Ru2Ge3 (P-4c2); HSE06 + spin-orbit coupling; intrinsic σ/τ along the a axis at 600 K 0.0038 ×10¹⁸ per Ω m s; intrinsic σ/τ along the a axis at 900 K 0.081 ×10¹⁸ per Ω m s; intrinsic c-axis conductivity per unit relaxation time (σc/τ) at T = 600 K 0.0090 ×10¹⁸ per Ω m s; intrinsic c-axis conductivity per unit relaxation time (σc/τ) at T = 900 K 0.19 ×10¹⁸ per Ω m s
ZnAl2Te3Se (P1); r2SCAN + spin-orbit coupling; ratio of electrical conductivity to relaxation time at 900 K without doping 4.2e-05 ×10¹⁸ per Ω m s
Ba2PdO3 (Immm); r2SCAN + spin-orbit coupling (remark: The undoped crystal's own electrons and holes change the coefficient by 10 μV/K or more up to 10¹⁸ per cm³ at 300 K, up to 10²⁰ at 600 K and up to 10²⁰ at 900 K, and the second set's often at heavier doping and lower temperature too. Those values, of which some even have their sign reversed, hang on the gap, and on giving electrons and holes the same relaxation time. r2SCAN usually makes a gap too narrow. HSE06 gives these bands a gap of 1.70 eV); intrinsic σ/τ along the a axis at room temperature 0.0049 ×10¹⁸ per Ω m s; intrinsic σ/τ along the a axis at 600 K 0.21 ×10¹⁸ per Ω m s; intrinsic σ/τ along the a axis at 900 K 0.82 ×10¹⁸ per Ω m s; undoped electrical conductivity over relaxation time along the b axis at room temperature 0.047 ×10¹⁸ per Ω m s; undoped electrical conductivity over relaxation time along the b axis at 600 K 2.1 ×10¹⁸ per Ω m s; undoped electrical conductivity over relaxation time along the b axis at 900 K 9.5 ×10¹⁸ per Ω m s
AlTaS4 (P2/m); HSE06 + spin-orbit coupling; relaxation-time-normalized conductivity at room temperature (undoped, third-highest principal value) 1.3e-05 ×10¹⁸ per Ω m s; relaxation-time-normalized conductivity at 600 K (undoped, third-highest principal value) 0.011 ×10¹⁸ per Ω m s; relaxation-time-normalized conductivity at 900 K (undoped, third-highest principal value) 0.14 ×10¹⁸ per Ω m s
ErH3 (P-3c1); r2SCAN + spin-orbit coupling (remark: The undoped crystal's own electrons and holes change the coefficient by 10 μV/K or more up to 10¹⁹ per cm³ at 300 K, up to 10²⁰ at 600 K and up to 10²⁰ at 900 K, and the second set's often at heavier doping and lower temperature too. Those values hang on the gap, and on giving electrons and holes the same relaxation time. r2SCAN can close a real gap. In the DFT code and without spin-orbit coupling, HSE06 gives these bands a gap of 0.15 eV); intrinsic σ/τ along the a axis at room temperature 2.7 ×10¹⁸ per Ω m s; intrinsic σ/τ along the a axis at 600 K 4.3 ×10¹⁸ per Ω m s; intrinsic σ/τ along the a axis at 900 K 6.2 ×10¹⁸ per Ω m s; intrinsic c-axis conductivity per unit relaxation time (σc/τ) at room temperature 2.7 ×10¹⁸ per Ω m s; intrinsic c-axis conductivity per unit relaxation time (σc/τ) at T = 600 K 4.3 ×10¹⁸ per Ω m s; intrinsic c-axis conductivity per unit relaxation time (σc/τ) at T = 900 K 6.1 ×10¹⁸ per Ω m s
CuInSiTe4 (I-4); HSE06 + spin-orbit coupling; intrinsic σ/τ along the a axis at 900 K 0.00068 ×10¹⁸ per Ω m s; intrinsic c-axis conductivity per unit relaxation time (σc/τ) at T = 900 K 0.00047 ×10¹⁸ per Ω m s
Sr4SbPO (I4mm); HSE06 + spin-orbit coupling; intrinsic σ/τ along the a axis at 900 K 0.00026 ×10¹⁸ per Ω m s; intrinsic c-axis conductivity per unit relaxation time (σc/τ) at T = 900 K 4.4e-05 ×10¹⁸ per Ω m s
In6Se7 (P21/m); HSE06 + spin-orbit coupling; ratio of electrical conductivity to relaxation time at room temperature without doping 0.0024 ×10¹⁸ per Ω m s; ratio of electrical conductivity to relaxation time at 600 K without doping 0.13 ×10¹⁸ per Ω m s; ratio of electrical conductivity to relaxation time at 900 K without doping 0.63 ×10¹⁸ per Ω m s
YAg2SbS4 (P2/m); r2SCAN + spin-orbit coupling (remark: The undoped crystal's own electrons and holes change the coefficient by 10 μV/K or more up to 10¹⁸ per cm³ at 600 K and up to 10¹⁹ at 900 K, and the second set's often at heavier doping and lower temperature too. Those values hang on the gap, and on giving electrons and holes the same relaxation time. r2SCAN usually makes a gap too narrow. HSE06 gives these bands a gap of 0.79 eV); undoped electrical conductivity over relaxation time along the best-conducting direction at room temperature 0.00025 ×10¹⁸ per Ω m s; undoped electrical conductivity over relaxation time along the best-conducting direction at 600 K 0.072 ×10¹⁸ per Ω m s; undoped electrical conductivity over relaxation time along the best-conducting direction at 900 K 0.66 ×10¹⁸ per Ω m s; undoped σ/τ along the second-best conducting axis at room temperature 0.00014 ×10¹⁸ per Ω m s; undoped σ/τ along the second-best conducting axis at 600 K 0.053 ×10¹⁸ per Ω m s; undoped σ/τ along the second-best conducting axis at 900 K 0.61 ×10¹⁸ per Ω m s
PdGeS3 (C2/m); r2SCAN + spin-orbit coupling (remark: The undoped crystal's own electrons and holes change the coefficient by 10 μV/K or more up to 10¹⁸ per cm³ at 900 K, and the second set's often at heavier doping and lower temperature too. Those values hang on the gap, and on giving electrons and holes the same relaxation time. r2SCAN usually makes a gap too narrow); undoped electrical conductivity over relaxation time along the best-conducting direction at 900 K 0.0043 ×10¹⁸ per Ω m s; undoped σ/τ along the second-best conducting axis at 900 K 0.0026 ×10¹⁸ per Ω m s
Nowotny–Juza LiMgAs; r2SCAN + spin-orbit coupling; ratio of electrical conductivity to relaxation time at 900 K without doping 0.00032 ×10¹⁸ per Ω m s
Ag2ZnGeTe4 (I-4); r2SCAN + spin-orbit coupling (remark: The undoped crystal's own electrons and holes change the coefficient by 10 μV/K or more up to 10¹⁹ per cm³ at 600 K and up to 10¹⁹ at 900 K, and the second set's often at heavier doping and lower temperature too. Those values, of which some even have their sign reversed, hang on the gap, and on giving electrons and holes the same relaxation time. r2SCAN usually makes a gap too narrow. HSE06 gives these bands a gap of 0.72 eV); intrinsic σ/τ along the a axis at room temperature 0.0030 ×10¹⁸ per Ω m s; intrinsic σ/τ along the a axis at 600 K 0.17 ×10¹⁸ per Ω m s; intrinsic σ/τ along the a axis at 900 K 0.90 ×10¹⁸ per Ω m s; intrinsic c-axis conductivity per unit relaxation time (σc/τ) at room temperature 0.0041 ×10¹⁸ per Ω m s; intrinsic c-axis conductivity per unit relaxation time (σc/τ) at T = 600 K 0.18 ×10¹⁸ per Ω m s; intrinsic c-axis conductivity per unit relaxation time (σc/τ) at T = 900 K 0.84 ×10¹⁸ per Ω m s
BaAg2SnTeS3 (P1); HSE06 + spin-orbit coupling; undoped electrical conductivity over relaxation time along the best-conducting direction at 600 K 1.1e-05 ×10¹⁸ per Ω m s; undoped electrical conductivity over relaxation time along the best-conducting direction at 900 K 0.0015 ×10¹⁸ per Ω m s; undoped σ/τ along the second-best conducting axis at 600 K 8.2e-06 ×10¹⁸ per Ω m s; undoped σ/τ along the second-best conducting axis at 900 K 0.0011 ×10¹⁸ per Ω m s; relaxation-time-normalized conductivity at 600 K (undoped, third-highest principal value) 4.8e-06 ×10¹⁸ per Ω m s; relaxation-time-normalized conductivity at 900 K (undoped, third-highest principal value) 0.00065 ×10¹⁸ per Ω m s
CaMoN3 (C2/m); HSE06 + spin-orbit coupling; ratio of electrical conductivity to relaxation time at 900 K without doping 0.00059 ×10¹⁸ per Ω m s
LaAg5F8 (I-4m2); r2SCAN + spin-orbit coupling (remark: The undoped crystal's own electrons and holes change the coefficient by 10 μV/K or more up to 10¹⁹ per cm³ at 900 K, and the second set's often at heavier doping and lower temperature too. Those values hang on the gap, and on giving electrons and holes the same relaxation time. r2SCAN usually makes a gap too narrow. HSE06 gives these bands a gap of 2.62 eV; The holes are so heavy that they may hop rather than move in bands, which the calculation assumes); ratio of electrical conductivity to relaxation time at 900 K without doping 0.0082 ×10¹⁸ per Ω m s
CuIn2PS2 (I-4m2); r2SCAN + spin-orbit coupling (remark: The undoped crystal's own electrons and holes change the coefficient by 10 μV/K or more up to 10¹⁸ per cm³ at 300 K, up to 10¹⁹ at 600 K and up to 10²⁰ at 900 K, and the second set's often at heavier doping and lower temperature too. Those values, of which some even have their sign reversed, hang on the gap, and on giving electrons and holes the same relaxation time. r2SCAN usually makes a gap too narrow. HSE06 gives these bands a gap of 0.97 eV); ratio of electrical conductivity to relaxation time at room temperature without doping 0.026 ×10¹⁸ per Ω m s; ratio of electrical conductivity to relaxation time at 600 K without doping 0.51 ×10¹⁸ per Ω m s; ratio of electrical conductivity to relaxation time at 900 K without doping 1.7 ×10¹⁸ per Ω m s
stannite Cu2ZnSnSe4; r2SCAN + spin-orbit coupling (remark: The undoped crystal's own electrons and holes change the coefficient by 10 μV/K or more up to 10¹⁹ per cm³ at 300 K, up to 10²⁰ at 600 K and up to 10²⁰ at 900 K, and the second set's often at heavier doping and lower temperature too. Those values, of which some even have their sign reversed, hang on the gap, and on giving electrons and holes the same relaxation time. r2SCAN usually makes a gap too narrow. HSE06 gives these bands a gap of 0.57 eV); ratio of electrical conductivity to relaxation time at room temperature without doping 0.59 ×10¹⁸ per Ω m s; ratio of electrical conductivity to relaxation time at 600 K without doping 1.9 ×10¹⁸ per Ω m s; ratio of electrical conductivity to relaxation time at 900 K without doping 4.3 ×10¹⁸ per Ω m s
In2Te3 (I41md); r2SCAN + spin-orbit coupling; intrinsic σ/τ along the a axis at 900 K 0.0024 ×10¹⁸ per Ω m s; intrinsic c-axis conductivity per unit relaxation time (σc/τ) at T = 900 K 0.0015 ×10¹⁸ per Ω m s
PrAgSn (P63mc); r2SCAN + spin-orbit coupling (remark: The undoped crystal's own electrons and holes change the coefficient by 10 μV/K or more up to 10²⁰ per cm³ at 300 K, up to 10²⁰ at 600 K and up to 10²⁰ at 900 K, and the second set's often at heavier doping and lower temperature too. Those values, of which some even have their sign reversed, hang on the overlap, and on giving electrons and holes the same relaxation time. r2SCAN can close a real gap. In the DFT code and without spin-orbit coupling, HSE06 gives these bands no gap); intrinsic σ/τ along the a axis at room temperature 61 ×10¹⁸ per Ω m s; intrinsic σ/τ along the a axis at 600 K 61 ×10¹⁸ per Ω m s; intrinsic σ/τ along the a axis at 900 K 62 ×10¹⁸ per Ω m s; intrinsic c-axis conductivity per unit relaxation time (σc/τ) at room temperature 22 ×10¹⁸ per Ω m s; intrinsic c-axis conductivity per unit relaxation time (σc/τ) at T = 600 K 24 ×10¹⁸ per Ω m s; intrinsic c-axis conductivity per unit relaxation time (σc/τ) at T = 900 K 28 ×10¹⁸ per Ω m s
Cu2InAlSe4 (I-42m); r2SCAN + spin-orbit coupling (remark: The undoped crystal's own electrons and holes change the coefficient by 10 μV/K or more up to 10¹⁹ per cm³ at 600 K and up to 10¹⁹ at 900 K, and the second set's often at heavier doping and lower temperature too. Those values, of which some even have their sign reversed, hang on the gap, and on giving electrons and holes the same relaxation time. r2SCAN usually makes a gap too narrow. HSE06 gives these bands a gap of 1.14 eV); intrinsic σ/τ along the a axis at room temperature 0.00058 ×10¹⁸ per Ω m s; intrinsic σ/τ along the a axis at 600 K 0.090 ×10¹⁸ per Ω m s; intrinsic σ/τ along the a axis at 900 K 0.61 ×10¹⁸ per Ω m s; intrinsic c-axis conductivity per unit relaxation time (σc/τ) at room temperature 0.00050 ×10¹⁸ per Ω m s; intrinsic c-axis conductivity per unit relaxation time (σc/τ) at T = 600 K 0.078 ×10¹⁸ per Ω m s; intrinsic c-axis conductivity per unit relaxation time (σc/τ) at T = 900 K 0.51 ×10¹⁸ per Ω m s
Bi2OSe2 (Cmc21); r2SCAN + spin-orbit coupling (remark: The undoped crystal's own electrons and holes change the coefficient by 10 μV/K or more up to 10¹⁸ per cm³ at 600 K and up to 10¹⁹ at 900 K, and the second set's often at heavier doping and lower temperature too. Those values, of which some even have their sign reversed, hang on the gap, and on giving electrons and holes the same relaxation time. r2SCAN usually makes a gap too narrow. HSE06 gives these bands a gap of 0.79 eV); intrinsic c-axis conductivity per unit relaxation time (σc/τ) at room temperature 9.3e-06 ×10¹⁸ per Ω m s; intrinsic c-axis conductivity per unit relaxation time (σc/τ) at T = 600 K 0.0088 ×10¹⁸ per Ω m s; intrinsic c-axis conductivity per unit relaxation time (σc/τ) at T = 900 K 0.11 ×10¹⁸ per Ω m s
SrCaMgAsP (Cmc21); HSE06 + spin-orbit coupling; ratio of electrical conductivity to relaxation time at 900 K without doping 0.00011 ×10¹⁸ per Ω m s
In4GeSb2Te (I-42m); r2SCAN + spin-orbit coupling (remark: The undoped crystal's own electrons and holes change the coefficient by 10 μV/K or more up to 10¹⁹ per cm³ at 300 K, up to 10¹⁹ at 600 K and up to 10¹⁹ at 900 K, and the second set's often at heavier doping and lower temperature too. Those values, of which some even have their sign reversed, hang on the gap, and on giving electrons and holes the same relaxation time. r2SCAN usually makes a gap too narrow. HSE06 gives these bands a gap of 0.22 eV); intrinsic σ/τ along the a axis at room temperature 0.32 ×10¹⁸ per Ω m s; intrinsic σ/τ along the a axis at 600 K 0.90 ×10¹⁸ per Ω m s; intrinsic σ/τ along the a axis at 900 K 1.7 ×10¹⁸ per Ω m s; intrinsic c-axis conductivity per unit relaxation time (σc/τ) at room temperature 0.26 ×10¹⁸ per Ω m s; intrinsic c-axis conductivity per unit relaxation time (σc/τ) at T = 600 K 0.77 ×10¹⁸ per Ω m s; intrinsic c-axis conductivity per unit relaxation time (σc/τ) at T = 900 K 1.5 ×10¹⁸ per Ω m s
Sc2GeTe4 (C2/m); HSE06 + spin-orbit coupling; ratio of electrical conductivity to relaxation time at room temperature without doping 5.5e-06 ×10¹⁸ per Ω m s; ratio of electrical conductivity to relaxation time at 600 K without doping 0.011 ×10¹⁸ per Ω m s; ratio of electrical conductivity to relaxation time at 900 K without doping 0.18 ×10¹⁸ per Ω m s